We ran DFT-PBEsol on FeB-type BHf (space group Pnma, no. 62) and found that its resistivity of a square wire of width 8 nm at 300 K, including spin-orbit coupling is 17.2 micro-ohm cm.